Task: estimate the hybrid DFT (HSE06) result for a Sc monovacancy (v_Sc) in ScVO4 (space group Cmcm) (remark: further charges may be stable).
Answer: charge-state transition level (1-/3-) referenced to the VBM 1.71 eV and charge-state transition level (1-/3-) under the CBM 2.92 eV

Q: What does r2SCAN+rVV10 with HSE06 band edges give for a Fd-3m Si(110)/Ia-3 Y2O3(110) heterostructure?
A: The VBM of Si relative to Y2O3 is 3.50 eV and the CBM of Si relative to Y2O3 is -1.07 eV.
Experimentally, the interface of Si with Y2O3 has a valence band offset of 1.6 eV (in size, film, XPS) and a conduction band offset of 3.3 eV (Y2O3's edge is the higher, film, XPS).

Task: estimate the DFT (r2SCAN) result for La2Co3CuGe4 (space group P-4m2).
Answer: Cu quadrupolar coupling magnitude 3.14 MHz and max. NQR freq. (Cu) 1.57 MHz

Q: What does DFT (r2SCAN) give for Y2Ti2Ge2C (space group I4/mmm)?
A: The resistivity–mean free path product along the worst axis is 38.8 ×10⁻¹⁶ Ω m² and the degree of spin polarization of the current is 66 %.

Q: What does r2SCAN with HSE06 band edges give for a Ga-on-P antisite (Ga_P) in Sr3Ga2P4 (space group C2/c) (8f (0.12, 0.32, 0.02))?
A: The charge-state transition level (2+/1+) referenced to the VBM is 0.12 eV, the charge-state transition level (2+/1+) under the CBM is 1.65 eV, the charge-state transition level (1+/0) referenced to the VBM is 0.36 eV, the charge-state transition level (1+/0) under the CBM is 1.42 eV, the charge-state transition level (0/1-) referenced to the VBM is 0.70 eV and the charge-state transition level (0/1-) under the CBM is 1.07 eV.

Task: estimate the DFT (r2SCAN) result for Cr2NiIr9 (space group P4/mmm).
Answer: saturation magnetisation μ_0M_s 0.11 T and spin polarization of the density of states at the Fermi level 18 %

Q: What does DFT (r2SCAN) give for BaNiSn (space group P2_1/c)?
A: The C_abs/V of a small sphere in water (400–700 nm) is 22 μm²/μm³ and the C_abs/V of a small sphere in water (700–1350 nm) is 7.0 μm²/μm³.

Q: What does DFT (r2SCAN) give for La2ScMg5 (space group I4/mmm)?
A: The DOS at the Fermi level is 0.85 per eV per atom.

Q: What does DFT (r2SCAN) give for ScGa5N6 (space group P-4m2) (remark: without LO-TO splitting)?
A: The highest phonon wavenumber at q = 0 (without LO–TO splitting) is 741 cm⁻¹.

Task: estimate the Boltzmann equation in r2SCAN+U, with Bi's mass set to 114.8 result for BiMn2O5 (space group Pbam) (temperature: 300, mass of: Bi, mass: 114.8) (remark: without scattering by spins).
Answer: Tr(κph)/3 at T = 300 K from the phonon Boltzmann equation at the r2SCAN+U level, with one atomic species assigned a different mass 5.69 W m⁻¹ K⁻¹, largest principal value of the r2SCAN+U BTE lattice thermal conductivity tensor at 300 K after mass substitution on one element 6.66 W m⁻¹ K⁻¹, κ_lat along the lowest-conductivity axis (T = 300 K, BTE, r²SCAN+U, mass of one atomic species changed) 4.68 W m⁻¹ K⁻¹, lattice thermal conductivity anisotropy ratio κ_max/κ_min at 300 K (BTE, r2SCAN+U, one element's mass changed) 1.42, mean lattice thermal conductivity κl at 300 K with all elements monoisotopic and one assigned a different mass (Boltzmann transport, r2SCAN with a Hubbard U) 5.72 W m⁻¹ K⁻¹ and κ_lat(300 K) along the a axis from the BTE with r2SCAN+U force constants and mass substitution on one element 4.68 W m⁻¹ K⁻¹

Task: estimate the hybrid DFT (HSE06) result for Al replacing Mg (Al_Mg) in Mg2BrCl3 (space group R-3m) (9e site (0.5, 0, 0)) (remark: further charges may be stable).
Answer: charge-state transition level (1+/1-) referenced to the VBM 4.84 eV and charge-state transition level (1+/1-) under the CBM 1.68 eV

Q: What does DFT (r2SCAN) give for Zr2Ir3Pt3 (001) (space group Pmmm)?
A: The surface energy is 2.59 J m-2.